ordered Cd<sub>0.5</sub>Zn<sub>0.5</sub>Se (space group P-4m2, no. 115); HSE06 with spin–orbit coupling; undoped conductivity σ along lattice vector a divided by scattering time τ at 900 K 9.7e-05 ×10¹⁸ per Ω m s; undoped electrical conductivity over relaxation time along the c axis at 900 K 9e-05 ×10¹⁸ per Ω m s
CdCl<sub>8</sub>In<sub>6</sub> (space group R-3, no. 148); r²SCAN+rVV10; EFG V<sub>zz</sub> (Cd) 0.33 ×10²¹ V/m²; (V<sub>xx</sub> − V<sub>yy</sub>)/V<sub>zz</sub> at the Cd site 0.00; EFG V<sub>zz</sub> (In) -6.44 ×10²¹ V/m²; (V<sub>xx</sub> − V<sub>yy</sub>)/V<sub>zz</sub> at the In site 0.42; In NQCC (absolute value) 120 MHz; highest nuclear quadrupole resonance frequency of indium 19.7 MHz
CdLi<sub>2</sub>SeSnTe<sub>3</sub> (space group Cm, no. 8); MACE-MPA-0 (machine-learned potential); G<sub>H</sub> 10.50 GPa; Young's modulus E in the Hill approximation 27.65 GPa; highest phonon frequency at q = 0 for the cell used in the calculation 323.6 1/cm; alloy formation enthalpy from the I-42m parent compounds Li<sub>2</sub>CdSnTe<sub>4</sub> and Li<sub>2</sub>CdSnSe<sub>4</sub> 1.367 meV atom⁻¹; isotropic Poisson ratio (VRH) 0.316; longitudinal wave speed c<sub>L</sub> in a polycrystal 2.913 km/s
BaNiP2O7 (space group P-1), at 600 K; r²SCAN+U; median group speed of heat-carrying modes in the direction of poorest heat conduction 1.6 km/s; median lifetime of phonons carrying heat along the worst-conducting direction 4.3 ps
Pt2Se (space group R-3m); r²SCAN+rVV10; ΔH<sub>f</sub> 0.00 eV/atom
(110)-oriented AgCuO<sub>4</sub>V surface (space group Pnma, no. 62); r2SCAN meta-GGA; surface formation energy 0.61 J m-2
NaCa2TiCl8 (space group P2/m); r²SCAN+U+rVV10; density of states effective mass for electrons 16 m0; CB effective density of states at room temperature 1.6e+21 per cm³; ΔE to next CB (same spin) 0.05 eV; hole DOS effective mass 16 m0; effective density of states for holes at room temperature 1.5e+21 per cm³; separation of the two highest valence bands in the VBM spin channel 1.39 eV
AgIn<sub>3</sub>Sb<sub>2</sub>Te<sub>2</sub> (space group P-4m2, no. 115); vdW-DF-C09; G<sub>H</sub> 16.20 GPa; Young's modulus E in the Hill approximation 43.25 GPa; elastic constant C<sub>11</sub> 67.32 GPa; elastic constant C<sub>12</sub> 25.81 GPa; elastic constant C<sub>13</sub> 37.23 GPa; elastic constant C<sub>33</sub> 57.02 GPa
Pd (111) on Pt<sub>2</sub>Si (112) (ThH2 type); r²SCAN+rVV10; interfacial cleavage energy 3.37 J m-2; W<sub>adh</sub> (upper limit 2 × metal surface energy) 3.37 J m-2; separation between the metal and substrate slabs 1.99 Å
HfRu<sub>5</sub>Si<sub>2</sub>Zr<sub>2</sub> (space group P4/mbm, no. 127); r2SCAN meta-GGA; Zr NQCC (absolute value) 15.1 MHz; highest nuclear quadrupole resonance frequency of zirconium 4.53 MHz; EFG V<sub>zz</sub> (Si) -0.73 ×10²¹ V/m²; (V<sub>xx</sub> − V<sub>yy</sub>)/V<sub>zz</sub> at the Si site 0.74
VW<sub>7</sub> (space group P4/mmm, no. 123); r2SCAN meta-GGA; interband ε<sub>2</sub> at 0.5 eV 18; interband ε<sub>2</sub> at 0.75 eV 23; interband ε<sub>2</sub> at 1 eV 30; interband ε<sub>2</sub> at 1.25 eV 32; interband ε<sub>2</sub> at 1.5 eV 30; interband ε<sub>2</sub> at 2 eV 24
(110)-oriented AlPtSi surface (space group F-43m, no. 216); r2SCAN meta-GGA; surface formation energy 1.53 J m-2
tetragonal BaO<sub>2</sub> (space group I4/mmm, no. 139); r2SCAN meta-GGA; one-dimensional rms displacement of Ba atoms at 298 K 0.087 Å; one-dimensional rms displacement of O atoms at 298 K 0.111 Å
Ca2PbSi3O9 (space group P-1); r2SCAN meta-GGA; average atomic basin volume of calcium from Bader analysis 11.9 Å^3; average atomic basin volume of lead from Bader analysis 22.8 Å^3; average atomic basin volume of silicon from Bader analysis 2.8 Å^3; average atomic basin volume of oxygen from Bader analysis 15.8 Å^3
B<sub>7</sub>Tb<sub>3</sub>W (space group Cmcm, no. 63), n-type carriers; r²SCAN with spin–orbit coupling (remark: The undoped crystal's own electrons and holes change the coefficient by 10 μV/K or more up to 10²¹ per cm³ at 300 K, up to 10²¹ at 600 K and up to 10²¹ at 900 K, and the second set's often at heavier doping and lower temperature too. Those values hang on the overlap, and on giving electrons and holes the same relaxation time. r2SCAN can close a real gap. In the DFT code and without spin-orbit coupling, HSE06 gives these bands no gap); S (900 K, doping 1e+18 cm⁻³) 0 μV/K; S (900 K, doping 1e+19 cm⁻³) -1 μV/K; S (900 K, doping 1e+20 cm⁻³) -4 μV/K; S (900 K, doping 1e+21 cm⁻³) -29 μV/K
C<sub>2</sub>Mg (space group P4<sub>2</sub>/mnm, no. 136); r²SCAN+rVV10; lowest Γ-point phonon frequency excluding acoustic modes (imaginary reported as negative) -109.8 1/cm
FeI<sub>4</sub>Rb<sub>2</sub> (space group P2<sub>1</sub>, no. 4); r²SCAN+U+rVV10; total magnetic moment per atom 0.00 μ_B/atom
C<sub>2</sub>LuNi (space group Amm2, no. 38); r2SCAN meta-GGA; density of states at the Fermi level 0.22 per eV per atom
AuC<sub>2</sub>Li (space group P-6m2, no. 187), silver atom occupying a gold lattice site (Ag<sub>Au</sub>), 1 in 12; HSE06 hybrid DFT; theoretical largest energy gap near the Fermi level 2.093 eV; theoretical gap between the highest occupied and lowest unoccupied levels 2.093 eV
O<sub>10</sub>Os<sub>2</sub>Pm<sub>3</sub> (space group C2/m, no. 12); r2SCAN meta-GGA; volume per atom 12.5 A^3/atom
non-crystalline Zn-Ga-In-O (cation ratio Zn:Ga:In = 41:30:29); r²SCAN with HSE06's shift (remark: a learned potential made the glass); refractive index n at λ = 633 nm 2.042
B<sub>5</sub>NaO<sub>9</sub>Pb (space group P2<sub>1</sub>/c, no. 14), fluorine atom occupying an oxygen lattice site (F<sub>O</sub>), site 4e at 0.33 0.65 0.07, in the growth that favours it most; r²SCAN with HSE06 band edges (remark: further charges may be stable); E<sub>form</sub> at the VBM (q = +1) -2.26 eV; E<sub>form</sub> at the VBM (q = 0) 2.16 eV; E<sub>form</sub> at the VBM (q = -1) 6.91 eV
CaN<sub>2</sub>Sn (space group I-42d, no. 122); DFT (PBEsol); lowest Γ-point phonon frequency excluding acoustic modes (imaginary reported as negative) 154.1 1/cm
Zr2CuAs3 (space group P-4m2); r2SCAN meta-GGA; reflection dip wavelength λ<sub>dip</sub> 450 nm; reflectivity at the bottom of the spectral dip 38 %
Sr2BiH (space group P4/nmm); r²SCAN+rVV10 shifted to the HSE06 gap; theoretical absorption onset relative to the band gap 0.40 eV; photon energy at which the direct absorption coefficient reaches 10 μm⁻¹ 2.45 eV; direct optical absorption coefficient α at λ = 589 nm 4.5 per μm; ideal solar cell efficiency for a 0.5 μm thick absorber with direct absorption only 20.1 %
ZrTaSn (space group P4/nmm); r2SCAN meta-GGA; EFG V<sub>zz</sub> (Zr) -5.48 ×10²¹ V/m²; (V<sub>xx</sub> − V<sub>yy</sub>)/V<sub>zz</sub> at the Zr site 0.00; Zr NQCC (absolute value) 23.3 MHz; highest nuclear quadrupole resonance frequency of zirconium 7.00 MHz; EFG V<sub>zz</sub> (Ta) 8.72 ×10²¹ V/m²; (V<sub>xx</sub> − V<sub>yy</sub>)/V<sub>zz</sub> at the Ta site 0.00
Co<sub>4</sub>InTi<sub>5</sub> (space group P4/mmm, no. 123); r2SCAN meta-GGA; Ti–Co nearest-neighbor distance 2.56 Å; In–In nearest-neighbor distance 2.97 Å
ordered Ga<sub>0.5</sub>Al<sub>0.5</sub>As<sub>0.5</sub>P<sub>0.5</sub> (space group R3m, no. 160); r2SCAN meta-GGA; calculated density 3.89 g cm⁻³; energy above the convex hull of competing phases 15 meV atom⁻¹; cohesive energy per atom 3.76 eV/atom
Ca<sub>2</sub>O<sub>8</sub>Sn<sub>3</sub> (space group R-3m, no. 166); r2SCAN meta-GGA; elastic shear modulus 56 GPa; Young's modulus E 145 GPa
(111)-oriented CScZr surface (space group F-43m, no. 216); r2SCAN meta-GGA; surface formation energy 1.81 J m-2
CS<sub>2</sub> (space group Cmce, no. 64), at 3 GPa; B3PW91; theoretical band-gap energy 3.68 eV
C<sub>12</sub>H<sub>32</sub>Cl<sub>2</sub>MgN<sub>4</sub>O<sub>6</sub> (space group P-1, no. 2); r²SCAN+rVV10; average atomic basin volume of nitrogen from Bader analysis 11.0 Å^3; average atomic basin volume of hydrogen from Bader analysis 5.7 Å^3; average atomic basin volume of magnesium from Bader analysis 4.6 Å^3; average atomic basin volume of carbon from Bader analysis 8.4 Å^3; average atomic basin volume of oxygen from Bader analysis 16.5 Å^3; average atomic basin volume of chlorine from Bader analysis 36.2 Å^3